Computed values

We ran r2SCAN meta-GGA on Hf$_4$CoCu$_3$ intermetallic (Pmm2, orthorhombic) and found that its states at Fermi level with spin-orbit coupling is 0.71 per eV per atom and its cohesive energy with spin-orbit coupling is 5.23 eV/atom.

When the lutetium titanate (100)/rubidium iodide (100) interface is calculated with r2SCAN+rVV10 with HSE06 band edges, the valence offset (film less substrate) is -0.448 eV and the conduction offset (film less substrate) is -0.782 eV.

When Cs2MgZnTl2F8 (Amm2) is calculated with SevenNet-l3i5+D3(BJ) (machine-learned potential), the shear modulus (Hill average) is 13.18 GPa, the Young's modulus (Hill average) is 34.84 GPa, the highest zone-centre vibration of the computed cell is 447.5 cm⁻¹, the energy of mixing from CsMgTlF4 and CsZnTlF4 in the I4mm structure is -0.025 meV/atom, the Poisson's ratio (Hill average) is 0.322 and the longitudinal speed of sound in a polycrystal is 2.907 km/s.

We ran r2SCAN meta-GGA on U2PS (R-3m) and found that its absorption of a small sphere in water (400 to 700 nm) is 18 μm²/μm³ and its absorption of a small sphere in water (700 to 1350 nm) is 11 μm²/μm³.

When Y$_3$Al$_2$ intermetallic (I4/mcm, tetragonal) is calculated with r2SCAN meta-GGA, the mean Bader basin volume (Y) is 19.3 Å³ and the mean Bader basin volume (Al) is 37.4 Å³.

We ran r2SCAN meta-GGA on the lanthanum palladium silicide LaPd$_4$Si$_2$ (P4$_2$/mnm, tetragonal) and found that its elastic constant (C11) is 183 GPa, its elastic constant (C12) is 118 GPa, its elastic constant (C13) is 126 GPa, its elastic constant (C33) is 202 GPa, its elastic constant (C44) is 72.9 GPa and its elastic constant (C66) is 55.0 GPa.

We ran r2SCAN+rVV10 on C$_{28}$H$_{22}$CuN$_8$O$_6$ (P$\bar{1}$, triclinic) and found that its mean Bader charge (Cu) is 1.15 e, its mean Bader charge (C) is 0.34 e, its mean Bader charge (O) is -1.25 e, its mean Bader charge (N) is -1.03 e and its mean Bader charge (H) is 0.23 e.

When AlGa$_3$NP$_3$ (Pmm2, orthorhombic) is calculated with GGA-PBEsol, the longitudinal speed of sound in a polycrystal is 6.564 km/s, the transverse speed of sound in a polycrystal is 3.704 km/s and the elastic Debye temperature is 470.7 K.

When YTi$_2$Ni$_9$ intermetallic (P4/mmm, tetragonal) is calculated with r2SCAN meta-GGA, the resistivity times mean free path along worst axis is 25.0 ×10⁻¹⁶ Ω m².

When WO3 (Pbcn) is calculated with PBEsol0, the calculated smallest direct gap is 3.508 eV. Experimentally, WO3 (P21/c) has a smallest direct gap of 3.5 eV (direct optical gap, photoelectrochemical).

When neutral V$_{B}$ in B$_2$La$_5$N$_6$ (C2/m, monoclinic) (in the boron-rich limit) is calculated with r2SCAN meta-GGA, the unrelaxed formation energy is 5.45 eV.

We ran MACE-MPA-0 (machine-learned potential) on Mn2FeCo (I4/mmm) and found that its elastic constant C44 is 156.4 GPa, its Poisson's ratio (Hill average) is 0.147, its longitudinal speed of sound in a polycrystal is 5.194 km/s, its transverse speed of sound in a polycrystal is 3.340 km/s and its elastic Debye temperature is 491.9 K.

We ran r2SCAN meta-GGA on the titanium niobium nitride Ti$_4$NbN$_4$ (C2/m, monoclinic) (spin-orbit: if heavy) and found that its phonon-limited resistivity at 300 K along the best direction in r2SCAN, with any correction for spin-orbit coupling is 45.60 μΩ cm, its ratio of the highest to the lowest resistivity by direction in r2SCAN, with any correction for spin-orbit coupling is 1.33, its phonon-limited resistivity at 77 K by Ziman's formula in r2SCAN, with any correction for spin-orbit coupling is 6.68 μΩ cm, its rise of the phonon-limited resistivity with temperature at 300 K in r2SCAN, with any correction for spin-orbit coupling is 0.406 % per K, its Drude lifetime of the electrons at 300 K in r2SCAN, with any correction for spin-orbit coupling is 6.1 fs and its plasma energy in r2SCAN, with any correction for spin-orbit coupling is 3.94 eV.

When the thallium lead sulfide Tl$_2$PbS$_2$ (P$\bar{3}$m1, trigonal) is calculated with HSE06 hybrid DFT, the calculated least direct gap is 0.76 eV and the calculated band gap with spin-orbit coupling is 0.00 eV.

When the copper platinum telluride Cu$_2$PtTe$_6$ (P$\bar{3}$1m, trigonal) is calculated with r2SCAN+rVV10, the states at Fermi level with spin-orbit coupling is 0.40 per eV per atom.

We ran r2SCAN meta-GGA on Ti6NbSb (Amm2) and found that its elastic constant (C44) is 75.5 GPa, its elastic constant (C55) is 29.1 GPa and its elastic constant (C66) is 63.9 GPa.